[r²SCAN+rVV10] lead monoselenide [I4₁/amd]: volume of the unit cell (Z = 8) = 455.4 Å³
[r²SCAN] Hf₂O₈SiSn [Imm2]: volume of the unit cell = 267.8 Å³, number of formula units Z = 2
[PBEsol] ordered PtSSe₀.₂₅Te₀.₇₅ [R3m]: volume of the unit cell (hexagonal axes, 36 atoms) = 863.1 Å³
[MACE-MPA-0 (machine-learned potential)] Gd3InO [Pm-3m]: volume of the unit cell (Z = 1) = 115.8 Å³
[r²SCAN] FeGaMnMo [F4̄3m]: volume of the unit cell = 196.8 Å³, number of formula units Z = 4
[r²SCAN] Rb3I2Cl [Cmcm]: volume of the unit cell = 1095 Å³, number of atoms in the cell = 24, volume per atom = 45.63 Å³
[PBEsol] TiNbCN [P4/mmm]: volume of the unit cell = 40.92 Å³, number of formula units Z = 1
[LDA] MgO₂Zn [Pmn2₁]: volume of the unit cell = 90.75 Å³, number of formula units Z = 2, volume per atom = 11.34 Å³
[r²SCAN] Be₄Gd₇LaO₁₆ [P1]: volume of the unit cell (28 atoms) = 324.8 Å³, volume per atom = 11.60 Å³
[r²SCAN] HfRh₂Sc [P4/mmm]: volume of the unit cell (Z = 1) = 67.68 Å³, volume per atom = 16.92 Å³
[r²SCAN] STe [P3₂21]: volume of the unit cell (6 atoms) = 186.1 Å³
[LDA] AlBN₂ [C2/m]: volume of the unit cell = 166.7 Å³, number of atoms in the cell = 16, volume per atom = 10.42 Å³
[PBEsol] AlGaLa [C2/m]: volume of the unit cell = 270.6 Å³, number of formula units Z = 4
[PBEsol] LiAlSnPbO6 [R3]: volume of the unit cell (hexagonal axes) = 335.0 Å³, number of atoms in the cell = 30, volume per atom = 11.17 Å³
[PET-OMat-S+D3(BJ) (machine-learned potential)] ordered Sn₀.₅Ge₀.₅O₂ [Cmmm]: volume of the unit cell = 131.8 Å³, number of atoms in the cell = 12
[SevenNet-l3i5 (machine-learned potential)] CdSbSnBr [Pmmn]: volume of the unit cell = 239.1 Å³, number of formula units Z = 2
[r²SCAN] Hg₃Li [P6₃/mmc]: volume of the unit cell = 171.9 Å³, number of formula units Z = 2
[r²SCAN] LuZrCo4 [F-43m]: volume of the unit cell = 340.6 Å³, number of atoms in the cell = 24, volume per atom = 14.19 Å³
[PET-OMAD-S (machine-learned potential)] lithium niobite (LiNbO₂): volume of the unit cell (Z = 2) = 75.17 Å³
[r²SCAN] strontium gallate [Pnma]: volume of the unit cell (28 atoms) = 307.7 Å³
[PBEsol] Cu3Pt [Pmm2]: volume of the unit cell = 49.76 Å³, number of atoms in the cell = 4
[r²SCAN] LuCo3CuC [P6/mmm]: volume of the unit cell = 140.1 Å³, number of formula units Z = 2
[PET-OMat-S (machine-learned potential)] CoMn₄Nb₅ [P4/mmm]: volume of the unit cell = 145.1 Å³, number of formula units Z = 1
[r²SCAN-L] L12 Rh₃Zr: volume of the unit cell (Z = 1) = 61.84 Å³, volume per atom = 15.46 Å³
[PBE] Ge₂O₈SnTi [Cmmm]: volume of the unit cell (24 atoms) = 260.6 Å³
[PET-OMat-S (machine-learned potential)] Cl₆Cs₂NaTb [Fm3̄m]: volume of the unit cell = 1305 Å³, number of atoms in the cell = 40, volume per atom = 32.62 Å³
[PBEsol] Fe4HgPb [P-6m2]: volume of the unit cell (Z = 1) = 88.70 Å³, volume per atom = 14.78 Å³
[r²SCAN] FeSi-type AlPt: volume of the unit cell (Z = 4) = 116.2 Å³
[r²SCAN] wurtzite MgSe [P63mc]: volume of the unit cell (Z = 2) = 105.2 Å³, volume per atom = 26.30 Å³
[PET-MAD-S 1.6 (machine-learned potential)] Mg₆O₇Zn [R3̄m]: volume of the unit cell (hexagonal axes) = 392.8 Å³, number of atoms in the cell = 42
[r²SCAN] Ni₁₄TiZn [P4/mmm]: volume of the unit cell = 174.2 Å³, number of atoms in the cell = 16
[PET-OMat-S (machine-learned potential)] ordered Mg₀.₄Hg₀.₆S [R3̄m]: volume of the unit cell (hexagonal axes) = 608.0 Å³, number of atoms in the cell = 30